First-principles data

With PET-OMAD-S (machine-learned potential), we obtain for Mg₂Cd₄SeS₃Te₂ [#1] a unit cell volume (12 atoms) of 331.0 Å³ and a volume per atom of 27.58 Å³.
With r²SCAN, we obtain for HfTi₂PdNi₃P₄ [#6] a cell volume V (Z = 1) of 155.7 Å³.
With rVV10, we obtain for W2N3 [P63/mmc] a unit cell volume (Z = 2) of 115.2 Å³ and a volume per atom of 11.52 Å³.
Calculations on Ag₂HgGeSe₂Te₂ [#42] with GGA-PBEsol yield a cell volume (Z = 4) of 912.3 Å³.
Calculations on Hf₃Au [#223] with r²SCAN yield a cell volume V of 161.0 Å³ and a number of atoms in the cell of 8.
With r²SCAN, we obtain for Ru₂CuAl [#225] a unit-cell volume of 207.5 Å³, a number of formula units Z of 4 and a volume per atom of 12.97 Å³.
With PET-OMat-S (machine-learned potential), we obtain for Zn₅S₃Se₂ [#160] a unit-cell volume (hexagonal axes) of 646.2 Å³, a number of formula units Z of 3 and a volume per atom of 21.54 Å³.
Calculations on G-phase MnAl₁₂ with GGA-PBEsol yield a unit cell volume of 408.7 Å³ and a number of formula units Z of 2.
Calculations on ZrW₂TiSi₄ [#25] with GGA-PBE yield a unit cell volume of 125.9 Å³, a number of formula units Z of 1 and a volume per atom of 15.74 Å³.
Calculations on CaScNi₂As₂ [#164] with PET-OMat-S (machine-learned potential) yield a unit cell volume (6 atoms) of 105.9 Å³.
With HSE06+D3, we obtain for SnP₂S₆ [#146] a unit cell volume (hexagonal axes) of 580.2 Å³ and a number of atoms in the cell of 27.
Calculations on xenotime-type LuPO₄ with r2SCAN+rVV10 yield a volume of the unit cell of 272.5 Å³ and a number of formula units Z of 4.